Computed values

| crystal | symmetry | method | result |
|---|---|---|---|
| monoclinic Ni₅Pt₂Fe₃ | C2/m, #12 | PBE | unit cell volume 246.0 Å³; number of formula units Z 2 |
| tetragonal RhNiLiF₆ | P4₂nm, #102 | r²SCAN+U | unit cell volume (18 atoms) 197.6 Å³ |
| BaSrMg4 | F-43m | mBEEF | cell volume V (24 atoms) 784.8 Å³ |
| AgZn2GaTe4 | Pm | LDA+U | unit cell volume 223.8 Å³; number of atoms in the cell 8 |
| Pb4Ge3Sn | R3m | PET-MAD-S 1.6 (machine-learned potential) | volume of the conventional unit cell (hexagonal axes) 809.3 Å³; number of formula units Z 3 |
| tetragonal InAu₄Ba₅ | P4/mmm, #123 | r2SCAN | unit-cell volume 330.3 Å³; number of formula units Z 1 |
| tetragonal CoMnEuP₂ | I-4m2, #119 | PBEsol | cell volume 144.9 Å³; number of formula units Z 2 |
| orthorhombic PbSnIn₂Au₈Sb₄ | Cmmm, #65 | PBEsol | unit-cell volume 729.6 Å³; number of atoms in the cell 32 |
| Na2UO2Se2 | C2/m | r2SCAN | unit cell volume 292.3 Å³; number of atoms in the cell 14 |
| tetragonal BiSi₂NbO₈ | I-4m2, #119 | PBEsol | volume of the conventional unit cell (Z = 2) 282.4 Å³ |
| GeWO4 | Pna21 | r²SCANh | cell volume (Z = 4) 314.9 Å³ |
| rhombohedral TiPbS₂ | R-3m, #166 | PBEsol | volume of the conventional unit cell (hexagonal axes, 12 atoms) 255.6 Å³ |
| monoclinic C₆H₆N₂O₂ | P2₁/c, #14 | r²SCAN+rVV10 | unit cell volume (64 atoms) 556.2 Å³ |
| trigonal RbDySe₂O₈ | P-3, #147 | r2SCAN | unit cell volume 213.8 Å³; number of formula units Z 1 |
| rhombohedral TiAg₆F₁₂ | R-3, #148 | r2SCAN | volume of the unit cell (hexagonal axes, Z = 3) 844.7 Å³; volume per atom 14.82 Å³ |
| orthorhombic SnCdS | Pmn2₁, #31 | r²SCAN+rVV10 | volume of the conventional unit cell 337.7 Å³; number of atoms in the cell 12 |